Simulation summary

GaAlNAs (P-4m2) by optB88-vdW (remark: doubtful: it includes the strain energy of another functional's geometry) => energy of formation -0.5 eV/atom
Mn5Si3 (P63/mcm), Sn substituting for Si, 1 in 12 by r²SCAN => density of states within about 0.4 eV of the Fermi level 0.422 states/eV per atom, spin polarisation near the Fermi level -22.05 %, net spin moment of the cell 57.23 μB, largest spin moment on one atom 3.477 μB
(101) Bi2Cu2O2TeSe surface (P4mm), outermost layer Bi, subsurface Cu, from the bulk band edges by HSE06 => surface electron affinity 3.4 eV
Ba2ScRhO6 (Fm-3m) by r²SCAN => magnetisation 0.17 T, spin polarisation at Fermi level -100 %
CuAuIn2S4 (I-4) by PBEsol => calculated band gap 0.0 eV
Hf4C2TeSe (P-6m2) by r²SCAN => states at the Fermi level per eV per atom of its element (Hf 5d) 0.29, states at the Fermi level per eV per atom of its element (C 2p) 0.033, states at the Fermi level per eV per atom of its element (Te 5s) 0.006, states at the Fermi level per eV per atom of its element (Te 5p) 0.039, states at the Fermi level per eV per atom of its element (Se 4p) 0.027
BaGeF6 (R-3) by r2SCAN + SOC => valence spin splitting 0.00 meV, valence spin splitting coefficient α 0.00 eV Å, conduction spin splitting 0.00 meV, conduction spin splitting coefficient α 0.00 eV Å
hexagonal Co3N by r²SCAN => lowest optical phonon at the zone centre (negative if imaginary) -677.3 cm⁻¹
TaNiAl (Imma) by r²SCAN => site moments (Ta) 0.14 μB, site moments (Ni) 0.15 μB
monoclinic Lu2O3 (C2/m) by r²SCAN => lattice thermal conductivity along a at 300 K by the Boltzmann equation in r2SCAN 4.55 W/(m K), lattice thermal conductivity along b at 300 K by the Boltzmann equation in r2SCAN 6.06 W/(m K), lattice thermal conductivity along c at 300 K by the Boltzmann equation in r2SCAN 4.38 W/(m K), free path beyond which half of the heat is carried at 300 K by the Boltzmann equation in r2SCAN 37.2 nm, mean lattice thermal conductivity with one isotope of each element at 300 K by the Boltzmann equation in r2SCAN 5.00 W/(m K), share of the heat-carrying phonons' scattering that is by four-phonon collisions at 300 K by the Boltzmann equation in r2SCAN 10.9 %; vs observed: Lu2O3 (bixbyite): thermal conductivity = 12.2 W/(m K) (undoped); Lu2O3 (bixbyite, Ia-3): thermal conductivity = 12.5 W/(m K) (303 K, undoped)
Y2Ni3Si2 (C2/m) by r²SCAN => resistivity times mean free path along worst axis 22.9 ×10⁻¹⁶ Ω m²
Ba4PSe2Cl (P2/m) by r2SCAN + SOC => valence spin splitting 0.00 meV, valence spin splitting coefficient α 0.00 eV Å, conduction spin splitting 0.00 meV, conduction spin splitting coefficient α 0.00 eV Å